Simulation summary

- AgAu<sub>3</sub>O<sub>6</sub> (Pc): r²SCAN+rVV10 volume of the conventional unit cell (20 atoms) 256.2 Å³
- Mo<sub>5</sub>W (Cmmm): EAM (force field) unit cell volume (12 atoms) 188.6 Å³
- Cs<sub>2</sub>CoVCl<sub>6</sub> (P-3m1): r²SCAN+U+rVV10 volume of the conventional unit cell (Z = 1) 264.1 Å³
- BaNi<sub>3</sub>Se<sub>4</sub> (Pc): DFT-r2SCAN unit cell volume (80 atoms) 1705 Å³